First-principles data

r2SCAN gives Ti2MoCo (space group P4/mmm, no. 123) an average atomic basin volume of titanium from Bader analysis of 10.2 Å3, an average atomic basin volume of molybdenum from Bader analysis of 20.2 Å3 and an average atomic basin volume of cobalt from Bader analysis of 17.5 Å3. r2SCAN predicts that Zr2H3S2 (space group R3m, no. 160) (remark: the magnetic order is undecided) has a largest atomic magnetic moment of 0.05 Bohr magnetons, a J_s of 0.04 T, an unsigned degree of spin polarisation at E_F of 14 % and an energy advantage of parallel spin alignment over the best alternative arrangement of 1 meV per magnetic atom. r2SCAN+rVV10 predicts that Ta5B6(010) grown on Cu(110), coincidence cell 3 has a smallest cross-interface atomic separation of 1.97 angstrom. r2SCAN predicts that GePN3 (space group P21, no. 4) (for T = 300 K) has a phonon frequency below which 50% of the heat is carried of 79 cm⁻¹ and a phonon frequency below which 90% of the heat is carried of 154 cm⁻¹. r2SCAN gives Co4NiVS8 (space group R3m, no. 160) ((0001)-plane biaxial strain: +2%) a largest on-site spin moment of 2.190 Bohr magnetons, an E_strained − E_unstrained of 8.788 meV/atom and a half-trace of the in-plane stress tensor (compression negative) of 4.643 GPa. r2SCAN gives C15 ScAl2 a density of 3.05 g cm⁻³, an E_compound − E_competing phases of -51 meV/atom, a cohesive energy E_c of 4.27 eV atom⁻¹ and a density of states at the Fermi level of 0.57 per eV per atom. Experimentally, it has a density of 3.017 g/cm³ (X-ray density). r2SCAN predicts that V3Mn5 (space group Cmmm) has a second-order elastic constant C44 of 66.6 GPa, a second-order elastic constant C55 of 92.4 GPa and a second-order elastic constant C66 of 95.0 GPa. r2SCAN+rVV10 with HSE06 band edges gives a PtS(100)/TlInTe2(110) heterostructure a band offset VBM(PtS) − VBM(TlInTe2) of 0.16 eV and a band offset CBM(PtS) − CBM(TlInTe2) of 0.81 eV. r2SCAN+rVV10 predicts that ZrTeS (space group R3m, no. 160) has a second-order elastic constant C11 of 96.7 GPa, a second-order elastic constant C12 of 23.2 GPa, a second-order elastic constant C13 of 11.3 GPa, a second-order elastic constant C33 of 30.8 GPa, a second-order elastic constant C44 of 5.4 GPa and a second-order elastic constant C14 of -1.0 GPa. LDA gives the YAgOSe (11-20) surface (space group R-3m, no. 166) (9.9 Å thin film) a surface electron affinity χ of 4.2 eV. r2SCAN0 gives Cu2MnSiS3Se (space group Cm, no. 8) (at 5 GPa) a calculated band gap E_g of 3.4 eV. r2SCAN+rVV10 gives Ba3Pd4Bi4 (space group Immm, no. 71) a ρλ figure of merit along the worst transport axis of 57.3 ×10⁻¹⁶ Ω m². r2SCAN with HSE06 band edges gives a P substitutional on S in MgS (magnesium sulfide) (space group R3m, no. 160) (at (0, 0, 0.31), Wyckoff 3a) a (0/-1) defect level above the top of the valence band of 2.04 eV and a (0/-1) defect level below the bottom of the conduction band of 2.49 eV. r2SCAN gives ordered Cu2Sn0.5Si0.5S3 (space group Cm, no. 8) ((001)-plane biaxial strain: -1.2%) an E_strained − E_unstrained of 2.553 meV/atom and a half-trace of the in-plane stress tensor (compression negative) of -1.840 GPa. r2SCAN+rVV10 shifted to the HSE06 gap predicts that K2BaUSe4 (space group P2/m) has a refractive index in the long-wavelength limit of 2.11, an ε_∞ of 4.47, a refractive index n (λ = 589 nm) of 2.22, a Δn(λ → ∞) of 0.152, a birefringence Δn at 589 nm of 0.197 and an optical absorption edge at 1 μm⁻¹ (direct transitions only) of 2.66 eV. HSE06 predicts that LiLu2NbO6 (space group R3) has a calculated band gap E_g of 5.5 eV. r2SCAN+rVV10 gives the NaBiGeTe3 (10-11) surface (space group P3m1, no. 156) a γ_surf of 0.4 J/m². r2SCAN+U+rVV10 predicts that Pb2NiCl6 (space group P21/c, no. 14) has an E_above_hull of 9 meV/atom, a density of 5.25 g cm⁻³ and a formation energy with SOC of -1.190 eV atom⁻¹. r2SCAN+rVV10 gives LuNiSb(110) grown on BP(110) a W_sep of 2.22 J/m², a smallest cross-interface atomic separation of 2.16 angstrom and an interfacial dipole energy of -1.56 eV. HSE06 + SOC predicts that electrons in CsPdCl3 (space group Ibam) has a 600 K Seebeck coefficient when doped to 1e+18 carriers per cubic centimeter of -737 uV/K, a 600 K Seebeck coefficient when doped to 1e+19 carriers per cubic centimeter of -539 uV/K, a 600 K Seebeck coefficient when doped to 1e+20 carriers per cubic centimeter of -341 uV/K and a 600 K Seebeck coefficient when doped to 1e+21 carriers per cubic centimeter of -143 uV/K. r2SCAN gives Ba4PdIn3 (space group Pmm2, no. 25) an inverse volume compressibility of 23.7 GPa. r2SCAN+rVV10 predicts that NiPtBi4 (space group P2/m, no. 10) has an imaginary part of the dielectric constant due to interband transitions at 0.5 eV of 105, an imaginary part of the dielectric constant due to interband transitions at 0.75 eV of 46, an imaginary part of the dielectric constant due to interband transitions at 1 eV of 31, an imaginary part of the dielectric constant due to interband transitions at 1.25 eV of 25, an imaginary part of the dielectric constant due to interband transitions at 1.5 eV of 21 and an imaginary part of the dielectric constant due to interband transitions at 2 eV of 24. r2SCAN predicts that UCoGa5 (space group P4/mmm) has a n(Ga 4s) per atom summed over filled states of 1.0, a Ga 4s-band center vs. E_F (occupied states) of -6.32 eV, a n(Ga 4p) per atom summed over filled states of 1.9 and a Ga 4p-band center vs. E_F (occupied states) of -3.38 eV. r2SCAN+rVV10 shifted to the HSE06 gap gives Rb2K3NaCl6 (space group C2/m, no. 12) a refractive index in the long-wavelength limit of 1.55, an ε_∞ of 2.41, a refractive index n (λ = 589 nm) of 1.57, a Δn(λ → ∞) of 0.001, a birefringence Δn at 589 nm of 0.001 and an Abbe's number of 50.